First-principles data

According to PBEsol, K₂FCl (No. 166) has a lowest zone-center optical phonon frequency (negative if imaginary) of 103.3 cm⁻¹, an average high-frequency dielectric constant of 2.267, a mean long-wavelength refractive index of 1.506 and a Δn (n_e − n_o) of -0.003.
At the r2SCAN+rVV10 level, GaAl3Sb4 (P-43m) shows an average on-site force constant of Ga of 125 N/m, an average on-site force constant of Al of 135 N/m and an average on-site force constant of Sb of 149 N/m.
At the HSE06 level, ThTa₂O₇ (No. 63) shows a calculated bandgap energy of 4.39 eV.
At the r2SCAN level, stannite Cu₂HgSnSe₄ shows a G-modulus of 21.5 GPa, a Young's modulus E of 57.7 GPa, a Poisson's ratio (μ) of 0.34, a ρ_calc of 6.41 g cm⁻³, a bulk modulus (K) of 60.0 GPa and a universal anisotropy index A^U of 0.94. In experiments on it, the density is 6.531 g/cm³ (stannite, 300 K, X-ray).